Calculated properties

- CdI2-type titanium ditelluride: r2SCAN+rVV10 worst-axis ρ_0λ 62.9 ×10⁻¹⁶ Ω m²
- Mo2IrCu in Fmmm, #69: TM theoretical electronic band gap 0.00 eV